{"compound": "YRu3Si7", "space_group": "R-3c", "method": "DFT-r2SCAN", "mean Bader charge on yttrium atoms [e]": 1.74, "mean Bader charge on ruthenium atoms [e]": -1.13, "mean Bader charge on silicon atoms [e]": 0.23}
{"compound": "SnHg3Se4", "space_group": "I-42m", "method": "DFT (LDA)", "computed ε(lowest unoccupied) − ε(highest occupied) [eV]": 0.022}
{"compound": "TlAgSe", "space_group": "P4/nmm", "system": "on the lattice of KAgSe", "method": "DFT-r2SCAN", "computed lowest direct band-gap energy E_dir [eV]": 1.043}
{"compound": "V3Zn", "space_group": "Pm-3n", "method": "DFT-PBEsol", "B_0 [GPa]": 182}
{"compound": "Fe3Al2Si3", "space_group": "P-1", "method": "DFT-r2SCAN", "optical permittivity ε_opt": 23.9, "ionic dielectric constant": 20.4, "refr. index": 4.88, "Δn": 0.307, "normal-incidence reflectance below the band gap": 0.436, "electronic polarizability [Å³ per formula unit]": 20.2}
{"compound": "corundum alumina", "system": "vacancy-mediated F diffusion on the O sublattice, singly positive", "method": "RPA+ on HSE06's orbitals", "remark": "At the highest saddle the closed shell isn't the lowest electronic state; this method missed its lab check", "migration energy barrier for 3D percolation [eV]": 4.85}
{"compound": "cubic BaSnO3(110)/tetragonal CuGaTe2(110) stack", "method": "r²SCAN+rVV10", "W_sep [J/m²]": 1.18, "shortest interfacial contact distance [Å]": 1.88, "interface dipole [eV]": -0.211}
{"compound": "Tl2IrBr2Cl4", "space_group": "C2/m", "method": "r²SCAN+rVV10", "principal EFG component V_zz at the Tl site [×10²¹ V/m²]": 3.17, "η of the EFG at Tl": 0.00, "principal EFG component V_zz at the Br site [×10²¹ V/m²]": 37.5, "η of the EFG at Br": 0.00, "size of the Br NMR quadrupolar coupling C_Q [MHz]": 280, "highest nuclear quadrupole resonance frequency of bromine [MHz]": 140}
{"compound": "HgZn4S2Se3", "space_group": "R3m", "method": "DFT-r2SCAN", "hole effective mass m_h* harmonically averaged over directions [m₀]": 0.336}
{"compound": "Na2PdH4", "space_group": "I4/mmm", "system": "hole-type charge carriers", "method": "r²SCAN + spin-orbit coupling", "maximum PF/τ at 300 K [×10¹⁰ W/(m K² s)]": 13, "maximum PF/τ at 600 K [×10¹⁰ W/(m K² s)]": 23, "maximum PF/τ at 900 K [×10¹⁰ W/(m K² s)]": 25}
{"compound": "NaAlW2O8", "space_group": "C2/c", "system": "at 300 K", "method": "DFT-r2SCAN", "median group velocity v_g of the heat carriers in the direction of maximum thermal conductivity [km s⁻¹]": 1.8, "median τ_ph (heat carriers, highest-κ direction) [ps]": 3.4}
{"compound": "Ta2VSe6", "space_group": "C2/m", "method": "r²SCAN+rVV10", "E_exf [meV Å⁻²]": 20.2, "E_exf [meV/atom]": 73, "E_exf (lower-energy stacking) [meV Å⁻²]": 21.8}